First-principles data

According to GGA-PBEsol, In4PAsSb2 (I-42m, tetragonal) has a unit-cell volume (16 atoms) of 488.5 Å³ and a volume per atom of 30.53 Å³. At the DFT-LDA level, δ′-NbN (P6_3/mmc, hexagonal) shows a volume of the conventional unit cell (Z = 2) of 41.39 Å³.